Computed values

ZrTiGe2 (P2/m) by DFT-PBEsol → unit-cell volume (4 atoms) 68.37 Å³
SbBPAs (Pmm2, #25) by DFT-PBEsol → unit cell volume 82.93 Å³, number of formula units Z 1
AgPtAu<sub>2</sub> (P-6m2, #187) by DFT (LDA) → unit cell volume (Z = 1) 63.92 Å³
cubic perovskite PrAlO<sub>3</sub> by MS-PBEl → cell volume 53.29 Å³, number of atoms in the cell 5